When Rb2K2HgSb2 [#166] (at 300 kelvin) is calculated with r²SCAN+rVV10, the intragranular κ_lat along the a axis (grain size 100 nm) is 0.61 W m⁻¹ K⁻¹, the intragranular κ_lat along the b axis (grain size 100 nm) is 0.61 W m⁻¹ K⁻¹ and the c-axis κ_ph within one 100 nm crystallite is 0.52 W m⁻¹ K⁻¹.
When the (101) BaSr3Ti4O12 surface [#123] (terminated by O (out of SrO), with TiO (out of TiO2), O (out of SrO), TiO (out of TiO2) and BaO beneath, from the bulk band edges) is calculated with HSE, the CBM depth below vacuum is 4.0 eV.
We ran r²SCAN on alpha-CaZn2(PO4)2 (at 300 kelvin) and found that its frequency at which the normalised accumulated lattice thermal conductivity reaches 50% is 45 cm-1 and its frequency at which the normalised accumulated lattice thermal conductivity reaches 90% is 122 cm-1.
We ran r²SCAN+rVV10 on C12H14N4 [#2] and found that its a-axis hole mass m_h,a is 1.6 mₑ, its m* of holes at 3° from the c-axis is 3.4 mₑ and its m_h* (⊥ ac plane) is 37 mₑ.
When KGaSb4 [Pnma] (temperature: 300) is calculated with r²SCAN+rVV10, the lattice thermal conductivity along the c axis at 300 K (BTE, r2SCAN) is 0.72 W m⁻¹ K⁻¹.
We ran LDA (VWN) on AuCu3Zn4 [#123] and found that its density of states within about 0.2 eV of the Fermi energy is 0.253 states/eV per atom.
When DyNiGa2 [#63] is calculated with r²SCAN (remark: metallic, and in good metals electrons carry most of the heat), the Pugh ratio (K/G) is 1.86, the longitudinal speed of sound is 4.48 km s⁻¹, the transverse elastic wave velocity v_t is 2.51 km s⁻¹, the average speed of sound is 2.79 km s⁻¹, the T_D is 323 K and the minimum phonon thermal conductivity is 0.80 W m⁻¹ K⁻¹.
When CoCu4Ti7 [Cmm2] is calculated with GGA-PBEsol, the ΔH_f is 0.0 eV atom⁻¹.
When Cs3NdMo3O12 [#62] is calculated with r²SCAN, the average electron effective mass is 7.00 mₑ.
When an atomically thin sheet of ScSe5 [#63] (1-layer slab) is calculated with rVV10, the cleaving energy is 0.3 J m-2.
When Ag2ZrTi2S6 [#162] is calculated with r²SCAN, the n(Ag 4d) per atom summed over filled states is 9.8, the centroid of the occupied Ag 4d PDOS (E_F = 0) is -4.33 eV, the n(Zr 4d) per atom summed over filled states is 2.7, the n(Ti 3d) per atom summed over filled states is 2.7, the centroid of the occupied Ti 3d PDOS (E_F = 0) is -3.03 eV and the n(S 3p) per atom summed over filled states is 4.7.
When YIr3Ge2 [P6/mmm] is calculated with r²SCAN, the interband ε_2 at 3 eV is 9.0 and the interband ε_2 at 5 eV is 6.5.
When AgBiW2O8 [#12] is calculated with r²SCAN (remark: has imaginary modes), the static relative permittivity is 40.
We ran r²SCAN on NaBr2F8 [#97] and found that its local magnetic moment on Br is 0.12 μB and its local magnetic moment on F is 0.05 μB.
When Sn3Se4 [#166] is calculated with optB86b-vdW, the average volume per atom is 27 Å^3/atom.
We ran r²SCAN on Li2CuSb [F-43m] and found that its one-dimensional r.m.s. amplitude of vibration of lithium atoms at 0 K is 0.095 Å, its one-dimensional r.m.s. amplitude of vibration of copper atoms at 0 K is 0.053 Å and its one-dimensional r.m.s. amplitude of vibration of antimony atoms at 0 K is 0.038 Å.